r²SCAN gives Ir4RhMn (C2/m, no. 12) a states at Fermi level with spin-orbit coupling of 0.89 per eV per atom and a cohesive energy with spin-orbit coupling of 5.84 eV/atom. r²SCAN predicts that Sn3InSr2 (Cm, no. 8) has a states at Fermi level with spin-orbit coupling of 0.45 per eV per atom. r²SCAN gives Pd5SiSb (P4/mmm) a states at Fermi level with spin-orbit coupling of 0.35 per eV per atom. r²SCAN predicts that AgPt2Zr (P4/mmm, no. 123) has a states at Fermi level with spin-orbit coupling of 0.27 per eV per atom. r²SCAN gives In2MoTeO8 (Cmmm) a states at Fermi level with spin-orbit coupling of 0.04 per eV per atom. r²SCAN+rVV10 predicts that Ba2PtGe (R3m) has a states at Fermi level with spin-orbit coupling of 0.68 per eV per atom. r²SCAN gives Pd15Fe4Te (P4/mmm, no. 123) a states at Fermi level with spin-orbit coupling of 0.61 per eV per atom. r²SCAN predicts that WNb6Ta (Amm2, no. 38) has a states at Fermi level with spin-orbit coupling of 1.17 per eV per atom and a cohesive energy with spin-orbit coupling of 6.66 eV/atom. r²SCAN gives Cu3Pt4Cr (I4/mmm, no. 139) a states at Fermi level with spin-orbit coupling of 0.58 per eV per atom and a cohesive energy with spin-orbit coupling of 4.71 eV/atom. r²SCAN predicts that VUB4 (Pbam, no. 55) has a states at Fermi level with spin-orbit coupling of 0.51 per eV per atom. r²SCAN predicts that Sn2PdBa (Cmcm, no. 63) has a states at Fermi level with spin-orbit coupling of 0.51 per eV per atom. r²SCAN gives Al4Au2Y3 (C2/m, no. 12) a states at Fermi level with spin-orbit coupling of 0.38 per eV per atom. r²SCAN gives InZn2AuSr (Imm2, no. 44) a states at Fermi level with spin-orbit coupling of 0.49 per eV per atom. r²SCAN gives BiPd5 (C2/m, no. 12) a states at Fermi level with spin-orbit coupling of 0.47 per eV per atom. r²SCAN predicts that Zn2AgPt (Pmmm, no. 47) has a states at Fermi level with spin-orbit coupling of 0.28 per eV per atom. r²SCAN predicts that ZrHf6Sc (Amm2, no. 38) has a states at Fermi level with spin-orbit coupling of 0.62 per eV per atom and a cohesive energy with spin-orbit coupling of 5.72 eV/atom. r²SCAN+rVV10 predicts that In2CdPo4 (I-4, no. 82) has a states at Fermi level with spin-orbit coupling of 0.003 per eV per atom. r²SCAN+rVV10 gives ZnHg2Te3 (Cc, no. 9) a states at Fermi level with spin-orbit coupling of 0.006 per eV per atom. r²SCAN gives PtNi5Se8 (F-43m, no. 216) a states at Fermi level with spin-orbit coupling of 0.48 per eV per atom. r²SCAN predicts that Au4NiMg3 (P4/mmm, no. 123) has a states at Fermi level with spin-orbit coupling of 0.40 per eV per atom. r²SCAN gives FeCo4Ir (P4/mmm) a states at Fermi level with spin-orbit coupling of 0.68 per eV per atom and a cohesive energy with spin-orbit coupling of 4.97 eV/atom. r²SCAN predicts that Ni9CrSb2 (P4/mmm, no. 123) has a states at Fermi level with spin-orbit coupling of 0.73 per eV per atom. r²SCAN gives A15 BiNb3 a states at Fermi level with spin-orbit coupling of 0.30 per eV per atom. r²SCAN predicts that ZnIr2B (Cmcm, no. 63) has a states at Fermi level with spin-orbit coupling of 0.33 per eV per atom and a cohesive energy with spin-orbit coupling of 5.40 eV/atom.